Calculated properties

A nearest-neighbor C_B–Mg_B pair in c-BN was studied in PBE0, where its binding energy (energy released on pairing) for C_B• + Mg_B× → (C_B-Mg_B)• equals 0.29 eV, its binding energy (energy released on pairing) for C_B• + Mg_B′ → (C_B-Mg_B)× equals 0.80 eV and its binding energy (energy released on pairing) for C_B′ + Mg_B′ → (C_B-Mg_B)′′ equals 0.06 eV.
the titanium tin selenide TiSnSe₂ [R3̄m, #166] was studied in r²SCAN, where its free-carrier plasma frequency equals 4.05 eV, its root mean square (RMS) electron velocity on the Fermi surface equals 5.67 ×10⁵ m/s, its resistivity–mean free path product (ρλ) equals 20.8 ×10⁻¹⁶ Ω m², its lowest Drude plasma frequency equals 1.70 eV, its maximum plasma frequency equals 4.81 eV and its ρλ along the most favorable axis equals 15.6 ×10⁻¹⁶ Ω m².
WBi₇As₈S₂₄ [P1, #1] was studied in r²SCAN+rVV10, where its largest atomic magnetic moment equals 1.42 μ_B, its μ0M equals 0.00 T and its energy change from FM to the most stable non-FM ordering equals -21 meV per magnetic atom.
the magnesium gallium oxide MgGa₂O₄ [Cm, #8] was studied in r²SCAN, where its stiffness coefficient c44 equals 85.2 GPa, its stiffness coefficient c55 equals 82.0 GPa, its stiffness coefficient c66 equals 106 GPa, its stiffness coefficient c15 equals -25.6 GPa, its stiffness coefficient c25 equals 30.9 GPa and its stiffness coefficient c35 equals 3.8 GPa.
Within r²SCAN, LiGd2SiB3O10 [P-1] is found to have a largest atomic magnetic moment of 6.88 μ_B, a μ0M of 0.00 T and an energy change from FM to the most stable non-FM ordering of -1 meV per magnetic atom.
Within r²SCAN, Mg6PdPt2 [P-3m1] is found to have a ρλ along the worst axis of 13.6 ×10⁻¹⁶ Ω m².
La2RhCu3Sb4 [P-4m2] was studied in r²SCAN, where its Cu 3d orbital occupancy per atom equals 9.7, its EF-referenced center of mass of the occupied Cu 3d partial DOS equals -3.60 eV, its Sb 5s orbital occupancy per atom equals 1.6, its EF-referenced center of mass of the occupied Sb 5s partial DOS equals -9.99 eV, its Sb 5p orbital occupancy per atom equals 3.6 and its EF-referenced center of mass of the occupied Sb 5p partial DOS equals -3.70 eV.
A random alloy of CuSc0.5Ga0.5O2 [R-3m] was studied in HSE, where its calculated electronic band gap equals 3.08 eV.
Within r²SCAN, the calcium vanadium oxide Ca₅V₃O₁₃ [P6₃/m, #176] is found to have a magnetic moment per atom of 0.00 μB per atom.
Within rev-vdW-DF2, Pb2La4I3 [P-3m1] is found to have a magnetic moment per atom of 0.00 μB per atom.
SbAsO₃ [P2₁/c, #14] was studied in r²SCAN+rVV10, where its energy barrier for interlayer sliding equals 4.20 meV Å⁻² and its interlayer sliding barrier (at the harder gap if there are two) equals 4.20 meV Å⁻².
Within r²SCAN+rVV10, SnSr₂GeSe₄ [P2/m, #10] is found to have an electric field gradient Vzz at Sn of 0.61 ×10²¹ V/m², an electric field gradient asymmetry η at the tin nucleus of 0.09, an electric field gradient Vzz at Ge of 0.56 ×10²¹ V/m², an electric field gradient asymmetry η at the germanium nucleus of 0.29, a Ge quadrupolar coupling magnitude of 2.64 MHz and a highest Ge NQR frequency of 0.436 MHz.